DFT results

Q: What does r2SCAN give for Ti3Co5P4 (space group #6)?
A: The cell volume V is 141.1 Å³ and the number of atoms in the cell is 12.

Task: estimate the SevenNet-0 (machine-learned potential) result for AgGaO2 (space group I-42d).
Answer: volume of the unit cell (Z = 4) 225.4 Å³

Q: What does MACE-MPA-0 (machine-learned potential) give for TaNbNi (space group #70)?
A: The volume of the conventional unit cell is 767.9 Å³ and the number of formula units Z is 16.

Q: What does r2SCAN give for Cu3ScIn2O6 (space group C2/m)?
A: The conventional cell volume is 321.5 Å³, the number of atoms in the cell is 24 and the volume per atom is 13.39 Å³.

Task: estimate the r2SCAN result for FeIr2Zn2 (space group #139).
Answer: cell volume V 134.9 Å³ and number of formula units Z 2

Task: estimate the RPBE result for ZnCo2O4 (space group Fd-3m).
Answer: volume of the unit cell 557.8 Å³ and number of formula units Z 8

Task: estimate the r2SCAN result for Ce2SnH2 (space group #139).
Answer: unit cell volume 195.2 Å³, number of formula units Z 2 and volume per atom 19.52 Å³

Task: estimate the HSE06 result for CsCuSe (space group Cmcm).
Answer: cell volume 521.4 Å³ and number of atoms in the cell 12

Q: What does HSE06 give for AgTiO3 (space group #65)?
A: The volume of the conventional unit cell (Z = 4) is 232.4 Å³.

Task: estimate the r2SCAN result for V3CN2 (space group Immm).
Answer: unit cell volume 104.8 Å³ and number of atoms in the cell 12

Q: What does r2SCAN+rVV10 give for 3R-indium monoselenide?
A: The conventional cell volume (hexagonal axes) is 353.2 Å³ and the number of formula units Z is 6.

Q: What does r2SCAN give for Ta5Nb4 (space group Fmmm)?
A: The unit-cell volume (Z = 4) is 649.4 Å³.

Task: estimate the r2SCAN result for Nb4CuC3Sb (space group P3m1).
Answer: volume of the unit cell (9 atoms) 124.1 Å³ and volume per atom 13.79 Å³

Task: estimate the PBEsol result for GaAlAs2 (space group #156).
Answer: volume of the conventional unit cell 91.29 Å³ and number of formula units Z 1

Q: What does PBEsol give for NpSb2 (space group Cmce)?
A: The unit cell volume (Z = 8) is 618.3 Å³.

Q: What does PET-MAD-S 1.6 (machine-learned potential) give for zinc-blende GaP (space group F-43m)?
A: The conventional cell volume is 161.8 Å³ and the number of atoms in the cell is 8.